Computed values

* Mo2Ru3Ir2Rh (Amm2): PET-OMat-S (machine-learned potential) volume of the conventional unit cell (Z = 2) 229.4 Å³